Calculated properties

Ni2Ir (P-3m1)
functional: r²SCAN
N_3d(E_F) of Ni in states/(eV·Ni atom): 1.08
N_5d(E_F) of Ir in states/(eV·Ir atom): 0.87